First-principles data

r2SCAN+rVV10 gives tetragonal As2 Sb1 Sr4 in #122 a plasma frequency of 1.70 eV, a rms Fermi velocity of 1.94 ×10⁵ m/s, a resistivity times mean free path of 37.7 ×10⁻¹⁶ Ω m², a lowest plasma frequency of 1.68 eV, a highest plasma frequency of 1.71 eV and a resistivity times mean free path along best axis of 37.5 ×10⁻¹⁶ Ω m². DFT (r2SCAN) predicts that Cu2Cr3SnS8 in R-3m has a plasma frequency of 1.32 eV, a rms Fermi velocity of 1.73 ×10⁵ m/s, a resistivity times mean free path of 51.6 ×10⁻¹⁶ Ω m², a lowest plasma frequency of 0.84 eV, a highest plasma frequency of 1.51 eV and a resistivity times mean free path along best axis of 39.2 ×10⁻¹⁶ Ω m². DFT (r2SCAN) gives Li2Ac3OsO9 in P-3m1 a plasma frequency of 0.95 eV, a rms Fermi velocity of 1.28 ×10⁵ m/s, a resistivity times mean free path of 74.9 ×10⁻¹⁶ Ω m², a lowest plasma frequency of 0.63 eV, a highest plasma frequency of 1.08 eV and a resistivity times mean free path along best axis of 59.5 ×10⁻¹⁶ Ω m². DFT (r2SCAN) predicts that tetragonal Cu1 Ge1 Mg1 in #129 has a plasma frequency of 5.98 eV, a rms Fermi velocity of 8.85 ×10⁵ m/s, a resistivity times mean free path of 12.6 ×10⁻¹⁶ Ω m², a lowest plasma frequency of 4.77 eV, a highest plasma frequency of 6.50 eV and a resistivity times mean free path along best axis of 10.8 ×10⁻¹⁶ Ω m².